DFT results

formula	symmetry	functional	result
WOsC	P6₃mc	r²SCAN	cell volume V 70.56 Å³; number of formula units Z 2
Al₄Se₃S₂	C2/m	r²SCAN	unit cell volume 353.6 Å³; number of atoms in the cell 18
Ba₂Zn₆In	P3̄m1	SevenNet-l3i5 (machine-learned potential)	cell volume 216.8 Å³; number of formula units Z 1; volume per atom 24.09 Å³
Pd₃Al	Pm3̄m	GGA-PBEsol	cell volume V (4 atoms) 57.03 Å³